Task: estimate the r²SCAN result for Ca5In4Sn (P4/mmm, no. 123).
Answer: bulk modulus 38 GPa

Task: estimate the r²SCAN result for La2AgPtO6 (C2/m, no. 12).
Answer: electron density of states mass 11 m_e, effective density of conduction states at 300 K 9.4e+20 per cm³, distance to the next conduction band of its spin 1.86 eV, hole mass 3.9 m_e, hole density of states mass 4.0 m_e and effective density of valence states at 300 K 2e+20 per cm³

Task: estimate the revPBE0 result for GaNbO4 (I41md, no. 109).
Answer: calculated band gap 4.26 eV

Q: What does r²SCAN give for Cu2MnGeTe2S2 (C2, no. 5) (at 300 K)?
A: The cubic forces at classical thermal displacements percent of harmonic is 22, the four phonon percent of heat carrying phonons scattering is 13 and the tunnelling percent of conductivity is 2.